compound & symmetry & method & result \\
\hline
Al$_2$TiW & P3m1 & DFT (PBE) & unit cell volume 195.0 Å³; number of formula units Z 3; volume per atom 16.25 Å³ \\
IrO$_6$Sr$_2$Ti & P4/mmm & DFT (PBEsol) & conventional cell volume (10 atoms) 120.0 Å³ \\
UAs2 & P4/nmm & DFT-LDA & unit cell volume 118.6 Å³; number of formula units Z 2; volume per atom 19.76 Å³ \\
AgCoS$_2$ & C2/m & HSE06 hybrid DFT & volume of the unit cell 138.2 Å³; number of formula units Z 2 \\
vanadium & P6/mmm & HSEsol & volume of the conventional unit cell (3 atoms) 39.08 Å³ \\
CrMoO$_6$ & P4/mmm & DFT (PBE) & unit cell volume 103.3 Å³; number of formula units Z 1 \\
Cu$_2$MnTe$_4$Zn & I$\bar{4}$2m & r2SCAN meta-GGA & conventional cell volume 434.9 Å³; number of formula units Z 2 \\
B$_2$Cd$_2$CoRh$_4$Si & P4/mbm & r2SCAN meta-GGA & volume of the conventional unit cell 248.2 Å³; number of atoms in the cell 20; volume per atom 12.41 Å³ \\
Co$_5$Ta$_3$ & Cmmm & r2SCAN meta-GGA & unit-cell volume 206.6 Å³; number of atoms in the cell 16 \\
PtCu2Zn3 & P-3m1 & r2SCAN meta-GGA & unit cell volume 157.7 Å³; number of atoms in the cell 12; volume per atom 13.14 Å³ \\
Cd$_2$InPd & F$\bar{4}$3m & DFT (PBEsol) & conventional cell volume 300.0 Å³; number of atoms in the cell 16 \\
CaMoO$_6$Sr$_2$ & C2/m & r2SCAN meta-GGA & unit cell volume 276.4 Å³; number of formula units Z 2; volume per atom 13.82 Å³ \\
ZrN & P-62m & HSE06 hybrid DFT & unit cell volume 78.09 Å³; number of atoms in the cell 6; volume per atom 13.02 Å³ \\
Ag$_2$AlY$_3$ & P4/mmm & r2SCAN meta-GGA & cell volume 142.5 Å³; number of atoms in the cell 6 \\
Ta3Mo4 & R-3m & DFT (PBEsol) & volume of the conventional unit cell (hexagonal axes) 340.1 Å³; number of atoms in the cell 21; volume per atom 16.20 Å³ \\
Fe$_6$Ge$_6$Ta & P6/mmm & DFT (PBE) & cell volume V 176.7 Å³; number of formula units Z 1 \\
CsCu4S3 & P4/mmm & optB86b-vdW & unit-cell volume (Z = 1) 149.0 Å³ \\
HfSTe & R$\bar{3}$m & rev-vdW-DF2 & unit-cell volume (hexagonal axes) 472.5 Å³; number of atoms in the cell 18 \\
Sr7Bi3O2 & I4/mmm & r2SCAN meta-GGA & volume of the unit cell 728.8 Å³; number of formula units Z 2 \\
B$_2$Rh$_5$Y$_2$Zn & P4/mbm & r2SCAN meta-GGA & unit cell volume 282.4 Å³; number of atoms in the cell 20 \\
CaLi$_2$Sn$_2$Te$_4$ & R3m & r2SCANh & cell volume (hexagonal axes, 27 atoms) 795.4 Å³; volume per atom 29.46 Å³ \\
magnesium tungstate & Imm2 & DFT (PBE) & unit cell volume (36 atoms) 1102 Å³; volume per atom 30.60 Å³ \\
ClHIU & R3m & r2SCAN+rVV10 & cell volume (hexagonal axes) 297.7 Å³; number of formula units Z 3 \\
CoNi3 & I4/mmm & EAM (force field) & conventional cell volume (8 atoms) 87.70 Å³; volume per atom 10.96 Å³ \\
BrCaClO$_2$Sr$_2$ & I4mm & r2SCAN meta-GGA & volume of the unit cell 297.2 Å³; number of atoms in the cell 14 \\
MnO$_6$SrTe & P312 & PET-OMat-S (machine-learned potential) & volume of the conventional unit cell 126.0 Å³; number of formula units Z 1; volume per atom 14.00 Å³ \\
CsCl-type LuZn & - & PET-OMAD-S (machine-learned potential) & unit-cell volume 40.20 Å³; number of atoms in the cell 2 \\
delta-MoN & P63mc & r2SCAN meta-GGA & cell volume 161.4 Å³; number of atoms in the cell 16 \\
AsIn$_2$P & P3m1 & GFN1-xTB (tight binding) & volume of the unit cell 109.0 Å³; number of formula units Z 1 \\
Na2TaNbO6 & Imm2 & r2SCAN meta-GGA & volume of the conventional unit cell 247.7 Å³; number of atoms in the cell 20 \\
AlCu$_6$Zr & P4/mmm & DFT (PBEsol) & unit-cell volume (Z = 1) 105.3 Å³ \\
tetragonal lanthanum oxychloride & - & r2SCAN+rVV10 & unit cell volume (6 atoms) 116.0 Å³ \\